Computed values

Task: estimate the r2SCAN, against HSE06's band edges result for interstitial Al in beta-iron tetraphosphide.
Answer: defect's deepest level, from the nearer band edge 0.74 eV

Q: What does r2SCAN+rVV10, against HSE06's band edges give for interstitial H in chalcopyrite MgSnAs2 (I-42d)?
A: The defect's deepest level, from the nearer band edge is 0.25 eV, the defect's donor level, below the conduction-band bottom is 0.25 eV, the defect's acceptor level, above the valence-band top is 1.05 eV and the formation energy of interstitial H⁺ at the valence-band top is 0.79 eV.